When SrPtAl (space group Pbcm) is calculated with r2SCAN, the bulk modulus B0 is 68 GPa.

When In₄GeSb₂Te (space group I4̄2m) is calculated with PBEsol, the bulk modulus B0 is 42 GPa.

When La2Pd2Zn15 (space group R-3m) is calculated with r2SCAN, the bulk modulus B0 is 92 GPa.

We ran r2SCAN on BaCu₃Ga₂ (space group Cmcm) and found that its bulk modulus B0 is 72 GPa.

We ran r2SCAN+rVV10 on C₁₈H₄₂N₄O₄ (space group P1̄) and found that its bulk modulus B0 is 18 GPa.

We ran PET-OMat-S (machine-learned potential) on Na₂SnMoN₄ (space group I4̄) and found that its bulk modulus B0 is 68 GPa.

We ran r2SCAN+rVV10 on La₄Bi₃Se (space group P2/c) and found that its bulk modulus B0 is 57 GPa.

We ran LDA on ThCu₄Zn (space group F4̄3m) and found that its bulk modulus B0 is 141 GPa.

When NdSBr (space group P21/c) is calculated with r2SCAN+rVV10, the bulk modulus B0 is 45 GPa.

When BaSr₂Ag₄ (space group Immm) is calculated with PET-OMat-S (machine-learned potential), the bulk modulus B0 is 29 GPa.

When CoAl (Pm-3m) is measured, the bulk modulus is 162 GPa (CsCl type). When B2 CoAl is calculated with PBEsol, Reuss's bound at 300 K, on the crystal relaxed again in that, the bulk modulus B0 is 185 GPa.

We ran PBEsol on Hf3V2C3N2 (space group I4/mmm) and found that its bulk modulus B0 is 269 GPa.